Formula, Space group, Method, Unit cell volume [Å³], Number of formula units Z
GaAlNP, "P3m1, #156", SevenNet-0 (machine-learned potential), 60.59, 1